* Nb5Cr (space group Cmmm), biaxially strained by -2% in the (001) plane: r²SCAN distance from niobium to the furthest atom in its first coordination sphere 3.354 Å, lattice strain Δd/d0 of the (001) planes 2.058 %
* NbRuIrCo (space group Pmmm): r²SCAN distance from niobium to the furthest atom in its first coordination sphere 2.704 Å